Simulation summary

At the DFT (PBE) level, PbSnS2 (#123) shows a volume of the conventional unit cell of 104.5 Å³, a number of formula units Z of 1 and a volume per atom of 26.12 Å³.
At the DFT (r2SCAN) level, Fe8Co3Au (#123) shows a volume of the conventional unit cell (Z = 1) of 145.3 Å³.
According to DFT (PBEsol), CsCl-type HfRu has a volume of the conventional unit cell (2 atoms) of 32.85 Å³ and a volume per atom of 16.43 Å³.
According to DFT (r2SCAN), RbRhSe2 (#166) has a volume of the conventional unit cell (hexagonal axes) of 289.3 Å³ and a number of atoms in the cell of 12.
According to r²SCAN+rVV10, ZnTaO3 (P-1) has a volume of the conventional unit cell of 135.8 Å³, a number of formula units Z of 2 and a volume per atom of 13.58 Å³.
At the DFT (r2SCAN) level, CsSc6Te8 (#51) shows a volume of the conventional unit cell of 970.8 Å³, a number of formula units Z of 2 and a volume per atom of 32.36 Å³.
According to r²SCAN+rVV10, MgBe4S5 (#82) has a volume of the conventional unit cell (20 atoms) of 315.2 Å³.
At the WC level, lutetium disilicide (LuSi2) (#141) shows a volume of the conventional unit cell of 216.3 Å³ and a number of atoms in the cell of 12.